- Ni₂InSbO₆ (R3), at 600 K: r2SCAN+U median mean free path of heat carriers 39 nm, median speed of heat-carrying phonons 3.3 km/s, κ-weighted median phonon relaxation time 9.6 ps
- C₁₂H₁₂CdI₂N₂ (C2/c): r2SCAN+rVV10 hole DOS mass mdh 4.9 m0, VB effective density of states at 300 K 2.8e+20 per cm³, VB1–VB2 splitting 0.00 eV
- Sr₃Ga₃SbSi₂O₁₄ (P321): r2SCAN (remark: signs depend on the cell's orientation) electro-optic coefficient r41 0.48 pm/V, electro-optic coefficient r11 0.47 pm/V
- B32 lithium aluminide: r2SCAN+SOC (remark: The undoped crystal's own electrons and holes change the coefficient by 10 μV/K or more up to 10²⁰ per cm³ at 300 K, up to 10²¹ at 600 K and up to 10²¹ at 900 K, and the second set's often at heavier doping and lower temperature too. Those values, of which some even have their sign reversed, hang on the overlap, and on giving electrons and holes the same relaxation time. r2SCAN can close a real gap. HSE06 gives these bands no gap) intrinsic Seebeck coefficient at 300 K -17 μV K⁻¹, intrinsic Seebeck coefficient at 600 K -24 μV K⁻¹, intrinsic Seebeck coefficient at 900 K -27 μV K⁻¹
- C₁₆H₂₈Cl₂F₆P₂Pd (P1̄): r2SCAN+rVV10 EFG Vzz (P) -7.20 ×10²¹ V/m², ηQ(P) 0.92, EFG Vzz (Cl) 20.9 ×10²¹ V/m², ηQ(Cl) 0.15, abs(CQ) for Cl 41.2 MHz, highest Cl NQR frequency 20.7 MHz
- melt-quenched amorphous Ge₄₀Se₃₈As₂₂: r2SCAN+rVV10 (remark: a learned potential made the glass) mean Born effective charge (BEC) on arsenic atoms -0.25 e, mean Born effective charge (BEC) on germanium atoms 1.88 e, mean Born effective charge (BEC) on selenium atoms -1.83 e
- La₆Rh₂IrTe₃ (C2/m): r2SCAN+rVV10 EFG Vzz (Rh) -3.66 ×10²¹ V/m², ηQ(Rh) 0.02
- Li₃BP₂O₈ (P1̄), n-type carriers: HSE06+SOC peak τ-scaled power factor σS²/τ at 300 K 3.3 ×10¹⁰ W/(m K² s), peak τ-scaled power factor σS²/τ at 600 K 9.1 ×10¹⁰ W/(m K² s), peak τ-scaled power factor σS²/τ at 900 K 16 ×10¹⁰ W/(m K² s)
- ordered Ta₁.₅Nb₀.₅V₃Ge (P3m1): r2SCAN formation enthalpy -0.3 eV/atom
- Sr₃Au₈Ga₃ (C2/m): r2SCAN mean atoms-in-molecules (AIM) charge on Sr 1.46 e, mean atoms-in-molecules (AIM) charge on Au -0.73 e, mean atoms-in-molecules (AIM) charge on Ga 0.50 e
- KMnW2O8 (C2/m): r2SCAN+U conduction-band effective mass along b 26 m0, me*[100] 48 m0
- Nb12MoAl3 (Pmmm), Hg substituting for Al (site 1 of 2), 1 in 6: PET-OMat-S (machine-learned potential) ΔE_sub 1.2 eV
- Ga₂SiTe (I4̄2d): r2SCAN+rVV10 distance to the convex hull 28 meV/atom, crystal binding energy relative to isolated atoms 3.53 eV/atom, ρ_calc 4.81 g/cc, formation energy with SOC -0.176 eV/atom
- NiNb₄S₈ (P6₃/mmc): r2SCAN fractional change in magnetic moment per fractional change in volume 1.18, bulk modulus (K) 74.6 GPa
- CsErCdTe3 (No. 63), iron substituting for erbium: r2SCAN+rVV10 with HSE06 band edges FWHM at 300 K of the luminescence from electron capture by a centre of charge 0 0.27 eV
- SrTiAs₂O₈ (C2/c), on the lattice of SrTiP2O8: HSE06 calculated lowest direct bandgap 4.467 eV